Computed values

We ran PBEsol+DMFT on Co2LaSi2 (No. 139) (cell parameters taken from LaOs2Si2) and found that its Sommerfeld coefficient γ is 25.720 mJ/(mol K²). When NbB (No. 141) (under 10 GPa) is calculated with PBEsol+DMFT, the Sommerfeld coefficient γ is 1.346 mJ/(mol K²). In experiments on NbB (Cmcm) at ambient pressure, the Sommerfeld coefficient is 1.55 mJ/(mol K²). We ran PBEsol+DMFT on Zn5TiSb (No. 123) and found that its Sommerfeld coefficient γ is 12.712 mJ/(mol K²). When Co2MnCrZr2 (No. 63) (biaxial ε∥ = +1.5%, (100) plane) is calculated with PBEsol+DMFT, the Sommerfeld coefficient γ is 46.860 mJ/(mol K²). When RuLaGe (No. 129) is calculated with PBEsol+DMFT, the Sommerfeld coefficient γ is 5.697 mJ/(mol K²). We ran PBEsol+DMFT on Ir3Cr (No. 166) and found that its Sommerfeld coefficient γ is 17.776 mJ/(mol K²). When Al4RhIr2 (No. 10) is calculated with PBEsol+DMFT, the Sommerfeld coefficient γ is 7.322 mJ/(mol K²). We ran PBEsol+DMFT on C54 TiSi2 (No. 70) and found that its Sommerfeld coefficient γ is 2.898 mJ/(mol K²). Measurements on it find a Sommerfeld coefficient of 3.36 mJ/(mol K²) (face-centred orthorhombic, single crystal, low-temperature heat capacity). We ran PBEsol+DMFT on NiTiAs (No. 194) (cell parameters taken from HfNiAs) and found that its Sommerfeld coefficient γ is 9.351 mJ/(mol K²). When Ru5AgCo4 (No. 123) is calculated with PBEsol+DMFT, the Sommerfeld coefficient γ is 58.92 mJ/(mol K²). When Ni2TaAs2 (No. 164) (cell parameters taken from HfNi2As2) is calculated with PBEsol+DMFT, the Sommerfeld coefficient γ is 7.250 mJ/(mol K²). We ran PBEsol+DMFT on Rh2FeTa (No. 123) (cell parameters taken from TaRuRh2) and found that its Sommerfeld coefficient γ is 36.608 mJ/(mol K²).